Simulation summary

We ran DFT (r2SCAN) on AlBa2Ga3Zn4 [P-4m2] and found that its modulus of elasticity in shear is 35.5 GPa, its elastic modulus is 86.9 GPa, its Poisson's coefficient ν is 0.23, its ρ is 5.83 g/cm³, its bulk modulus (K) is 52.8 GPa and its universal anisotropy index A^U is 0.58.
When CaCo4Ge4Sn2 [I-42m] is calculated with DFT (r2SCAN), the modulus of elasticity in shear is 71.5 GPa, the elastic modulus is 180 GPa, the Poisson's coefficient ν is 0.26, the ρ is 7.45 g/cm³, the bulk modulus (K) is 125 GPa and the universal anisotropy index A^U is 0.45.
We ran r2SCAN+U+rVV10 on InCrSnF6 [P3m1] and found that its modulus of elasticity in shear is 13.5 GPa, its elastic modulus is 34.4 GPa, its Poisson's coefficient ν is 0.27, its ρ is 4.77 g/cm³, its bulk modulus (K) is 18.9 GPa and its universal anisotropy index A^U is 1.4.
We ran DFT (r2SCAN) on AgMgSc3 [Cmcm] and found that its modulus of elasticity in shear is 31.0 GPa, its elastic modulus is 79.8 GPa, its Poisson's coefficient ν is 0.29, its ρ is 4.01 g/cm³, its bulk modulus (K) is 63.2 GPa and its universal anisotropy index A^U is 2.0.
When B4Co5Mg2 [Fmmm] is calculated with DFT (r2SCAN), the modulus of elasticity in shear is 102 GPa, the elastic modulus is 258 GPa, the Poisson's coefficient ν is 0.26, the ρ is 5.74 g/cm³, the bulk modulus (K) is 180 GPa and the universal anisotropy index A^U is 0.37.
When Al2Rh3Ta [P4/mmm] is calculated with DFT (r2SCAN), the modulus of elasticity in shear is 124 GPa, the elastic modulus is 316 GPa, the Poisson's coefficient ν is 0.27, the ρ is 10.8 g/cm³, the bulk modulus (K) is 232 GPa and the universal anisotropy index A^U is 0.09.
We ran r2SCAN+U on CrNaO8W2 [P2/c] and found that its modulus of elasticity in shear is 54.1 GPa, its elastic modulus is 138 GPa, its Poisson's coefficient ν is 0.28, its ρ is 6.81 g/cm³, its bulk modulus (K) is 102 GPa and its universal anisotropy index A^U is 1.0.
When Cu4Ni4Rh [I4/mmm] is calculated with DFT (r2SCAN), the modulus of elasticity in shear is 71.0 GPa, the elastic modulus is 189 GPa, the Poisson's coefficient ν is 0.33, the ρ is 9.63 g/cm³, the bulk modulus (K) is 189 GPa and the universal anisotropy index A^U is 1.6.
We ran DFT (r2SCAN) on Ca3Ni4Si2 [C2/m] and found that its modulus of elasticity in shear is 34.9 GPa, its elastic modulus is 91.2 GPa, its Poisson's coefficient ν is 0.31, its ρ is 4.29 g/cm³, its bulk modulus (K) is 77.2 GPa and its universal anisotropy index A^U is 1.6.
When In2Se3 [Cm] is calculated with r2SCAN+rVV10, the modulus of elasticity in shear is 15 GPa and the elastic modulus is 40 GPa.
When Ag2Cu2S4Ti [I-42m] is calculated with r2SCAN+rVV10, the modulus of elasticity in shear is 21 GPa and the elastic modulus is 57 GPa.
When CoIr2La8 [C2/m] is calculated with DFT (r2SCAN), the modulus of elasticity in shear is 15.1 GPa, the elastic modulus is 40.3 GPa, the Poisson's coefficient ν is 0.33, the ρ is 7.15 g/cm³, the bulk modulus (K) is 39.8 GPa and the universal anisotropy index A^U is 0.44.